formula & symmetry & method & result \\
\hline
Bi2ZnPdO6 & R3 & r2SCAN meta-GGA & electron density of states mass 1.5 m_e; effective density of conduction states at 300 K 4.5e+19 per cm³; distance to the next conduction band 1.30 eV; hole mass 2.4 m_e; hole density of states mass 3.5 m_e; effective density of valence states at 300 K 1.6e+20 per cm³ \\
Tl$_{2}$Fe$_{3}$S$_{4}$ & Ibam & r2SCAN meta-GGA & electron density of states mass 3.8 m_e; effective density of conduction states at 300 K 1.9e+20 per cm³; distance to the next conduction band of its spin 0.07 eV; hole mass 5.9 m_e; hole density of states mass 5.3 m_e; effective density of valence states at 300 K 3e+20 per cm³ \\
Np(BH4)4 & P42/nmc & r2SCAN+rVV10 & electron density of states mass 21 m_e; effective density of conduction states at 300 K 2.5e+21 per cm³; distance to the next conduction band of its spin 0.00 eV; distance to the conduction bottom of the other spin 0.94 eV; hole density of states mass 21 m_e; effective density of valence states at 300 K 2.4e+21 per cm³ \\